Computed values

Crystal, Space group, Case, Functional, Result
AlOTi2, R-3m, -, DFT (r2SCAN), mean atomic volume 12.9 Å3/atom
γ-GeMg2O4, -, "biaxial ε_∥ = +2.25%, (001) plane", PET-MAD-S 1.6 (machine-learned potential), energy difference ΔE with respect to the unstrained lattice 9.253 meV/atom; average in-plane stress (tensile positive) 6.333 GPa
F2Na2O5Ta2, I41md, -, DFT (r2SCAN), E_f -3.05 eV atom⁻¹
FePdRhSn, F-43m, at a pressure of 15 GPa, DFT-PBEsol, net spin moment 0.80 μB per atom
BiIO3Rb4, P3m1, -, r²SCANh, mean atomic volume 31.2 Å3/atom
Pt3S2Se2Tl2, P2/m, -, r²SCAN+rVV10, net spin moment 0.00 μB per atom
MgZnSSe, P3m1, at 1.5 GPa, PET-MAD-S 1.6+D3(BJ) (machine-learned potential), mean atomic volume 21.9 Å3/atom
Ti2RuAl, Fm-3m, -, DFT-PBEsol, mean atomic volume 14.9 Å3/atom
Mg2N4NaTc, Pmn21, -, "an independent-particle absorption spectrum (r²SCAN, shifted to HSE06's gap)", optical birefringence at 589 nm 0.038; index of refraction n for 589 nm light 2.53; calculated energy of the absorption threshold above the fundamental gap 0.01 eV
O5Sr3V, I4/mcm, -, DFT (r2SCAN), maximum local spin moment 0.930 μ_B
K2Sr5O6, R-3m, -, r²SCAN+rVV10, E_f -2.57 eV atom⁻¹
AgAu, P4/mmm, -, PET-OMAD-S (machine-learned potential), bulk modulus B 135 GPa